First-principles data

Calculations on NiGa2Cl8 (No. 15) with r2SCAN+U+rVV10 yield a CBM effective mass of 32.00 m₀.

Calculations on Mg3SeTe2 (I-4m2) with LDA yield a CBM effective mass of 0.19 m₀.

Calculations on LiSbAt4 (No. 12) with r2SCAN+rVV10 yield a CBM effective mass of 0.22 m₀.

With r2SCAN+rVV10, we obtain for C30H48O2 (P-1) a CBM effective mass of 13.00 m₀.

Calculations on Ba2LaBiO6 (No. 148) with HSE06 yield a CBM effective mass of 0.50 m₀.

Calculations on In4AlN5 (No. 8) with r2SCAN+D3(BJ) yield a CBM effective mass of 0.07 m₀.

Calculations on Rh2MoO6 (P42/mnm) with HSE06+SOC yield a CBM effective mass of 0.77 m₀.

Calculations on Ca2Ni3O8 (No. 12) with r2SCAN+U yield a CBM effective mass of 2.10 m₀.

With SCAN+rVV10, we obtain for Pb8Mg2Te5SSe4 (No. 38) a CBM effective mass of 0.40 m₀.

With PBEsol, we obtain for Zn2SnSiW2O12 (P-3) a CBM effective mass of 1.43 m₀.

Calculations on SrSmCuTe3 (No. 63) with r2SCAN+rVV10 yield a CBM effective mass of 0.54 m₀.

With r2SCAN, we obtain for Ga2Al4O8(O2) (No. 58) a CBM effective mass of 1.40 m₀.

Calculations on RbZn2I5 (No. 5) with HSE06 yield a CBM effective mass of 0.36 m₀.

Calculations on Li2CaMnCl6 (R3) with r2SCAN+U yield a CBM effective mass of 13.00 m₀.

Calculations on CaAl2SiO6 (No. 15) with r2SCAN yield a CBM effective mass of 0.49 m₀.

With PBEsol, we obtain for Si3CSe8 (C2) a CBM effective mass of 0.82 m₀.